Computed values

Pt₂Te₃Se [C2/m, No. 12] / r2SCAN+rVV10 / bulk modulus 56 GPa
clinopyroxene MgGeO₃ [C2/c, No. 15] / DFT (r2SCAN) / bulk modulus 128 GPa [experiment: bulk modulus 131 GPa (high-clinoenstatite, elastic wave velocity)]
Sc₂AsS [P6₃/mmc, No. 194] / DFT (r2SCAN) / bulk modulus 96 GPa
BiLaO₂Te [I4mm, No. 107] / DFT-PBEsol / bulk modulus 74 GPa
Zn₄Pt₃Ni [I4/mmm, No. 139] / DFT (r2SCAN) / bulk modulus 189 GPa
PtLaGe₂Si [I4mm, No. 107] / hybrid DFT (HSE06) / bulk modulus 115 GPa
CoGdGe [Pnma, No. 62] / DFT (r2SCAN) / bulk modulus 80 GPa
PtFeCaSi₂ [I-4m2, No. 119] / SevenNet-l3i5 (machine-learned potential) / bulk modulus 114 GPa
Cs₃SiF₇ [P4/mbm, No. 127] / DFT (r2SCAN) / bulk modulus 28 GPa
Cr₂Ti₄C₅As [P6₃/mmc, No. 194] / DFT (r2SCAN) / bulk modulus 211 GPa
BeKP [Pnma, No. 62] / r2SCAN+rVV10 / bulk modulus 32 GPa
TaScBe₂O₆ [R-3, No. 148] / DFT (r2SCAN) / bulk modulus 205 GPa